Simulation summary

Q: What does PBEsol+SOC give for diamond (carbon)?
A: The conventional cell volume is 44.99 Å³ and the number of atoms in the cell is 8.